With DFT (r2SCAN), we obtain for CaPd2Pt3 (P6/mmm, No. 191) a V_zz(Ca) of 2.31 ×10²¹ V/m², a Ca-site field-gradient asymmetry parameter of 0.00, a Ca NQCC (absolute value) of 2.28 MHz, a highest pure quadrupole resonance frequency of calcium of 0.488 MHz and a Pd-site field-gradient asymmetry parameter of 0.00.
Calculations on ZrRhSi (Pnma) with DFT (r2SCAN) yield a V_zz(Zr) of -3.82 ×10²¹ V/m², a Zr-site field-gradient asymmetry parameter of 0.11, a Zr NQCC (absolute value) of 16.2 MHz, a highest pure quadrupole resonance frequency of zirconium of 4.86 MHz, a V_zz(Rh) of -3.42 ×10²¹ V/m² and a Rh-site field-gradient asymmetry parameter of 0.70.
Calculations on BaSc3(BO3)4 (R32) with DFT (r2SCAN) yield a V_zz(Ba) of -3.36 ×10²¹ V/m², a Ba-site field-gradient asymmetry parameter of 0.00, a Ba NQCC (absolute value) of 19.2 MHz, a highest pure quadrupole resonance frequency of barium of 9.59 MHz, a V_zz(Sc) of 2.60 ×10²¹ V/m² and a Sc-site field-gradient asymmetry parameter of 0.23.
With r2SCAN+U, we obtain for Na2CaUCl8 (P2/m, No. 10) a V_zz(Na) of 0.71 ×10²¹ V/m², a Na-site field-gradient asymmetry parameter of 0.01, a Na NQCC (absolute value) of 1.78 MHz, a highest pure quadrupole resonance frequency of sodium of 0.891 MHz, a V_zz(Ca) of -4.68 ×10²¹ V/m² and a Ca-site field-gradient asymmetry parameter of 0.34.